Within r²SCAN, Ag₂Sc₂PaS₆ in C2/m is found to have an average volume per atom of 22.6 Å³/atom.
Si3H12GaN in R3m was studied in rVV10 (remark: doubtful: two programs disagree under rVV10), where its lowest q = 0 optical phonon frequency ν_opt (minus sign if imaginary) equals -102.1 1/cm.
A Cl(S) center in rhombohedral WS₂ (on the 3a site, fractional coordinates 0, 0, 0.42) was studied in r²SCAN+rVV10 with HSE06 band edges, where its donor level (1+/0) above E_v equals 1.12 eV, its donor level (1+/0) below E_c equals 0.49 eV, its acceptor level (0/1-) above E_v equals 1.46 eV and its acceptor level (0/1-) below E_c equals 0.15 eV.
Pt₂AuZn₄ in Cmmm was studied in r²SCAN, where its bare Drude plasma energy equals 5.89 eV, its smallest principal Drude plasma energy ħω_p equals 3.91 eV, its lowest bulk plasmon energy equals 12.40 eV, its plasmonic FOM (−Re ε/Im ε) at 633 nm equals 0.56 and its α_s (opaque sample) equals 35 %.
Within derived from HSE06, and from the Bethe-Salpeter equation (on r²SCAN's bands, from G0W0's gap), with any spin-orbit correction, BaWS₄ in I4₁/a is found to have a first bright exciton energy with spin-orbit correction of 2.42 eV.
Within r²SCAN, Ba₃Sn₂ in P4₃2₁2 is found to have a Pugh ratio (K/G) of 1.73, a longitudinal sound velocity of 3.03 km s⁻¹, a S-wave velocity V_S of 1.73 km s⁻¹, an average sound velocity of 1.93 km s⁻¹, a Debye characteristic temperature of 167 K and a glass limit of κ_lat of 0.31 W/(m K).
Sr₂Pd₄As₃Pb in P4̄m2 (-0.75% (110) biaxial strain) was studied in MACE-MPA-0 (machine-learned potential), where its total energy per atom referenced to zero strain equals 0.691 meV per atom and its mean biaxial stress (tension positive) equals -0.682 GPa.
LiTlZnF₄ in P2₁/m was studied in r²SCAN + spin-orbit coupling, where its valence-band spin splitting Δ_v equals 0.00 meV, its linear-in-k valence-band spin-splitting parameter equals 0.00 eV Å, its SOC-induced conduction-band spin splitting equals 0.00 meV and its coefficient α of the linear-in-k spin splitting in the conduction band equals 0.00 eV Å.
Within r²SCAN+U, Ca₂NbWO₆ in P2₁/c is found to have a bulk modulus of 176 GPa.
The (10-10) surface of Mg4IrRh3 in R-3m (6.3 Å film) was studied in PBEsol, where its mean density of states in a window of roughly ±0.2 eV centred on E_F equals 0.922 states/eV per atom.
Mn₂IrRh₂PtAl₂ in P4̄m2 was studied in PBEsol, where its net magnetization equals 1.11 μB per atom.
Y₂Ni₂Cu₃ in C2/m was studied in r²SCAN, where its optical absorption per unit volume of a small spherical particle in water between 400 and 700 nm equals 18 μm²/μm³ and its optical absorption per unit volume of a small spherical particle in water between 700 and 1350 nm equals 5.1 μm²/μm³.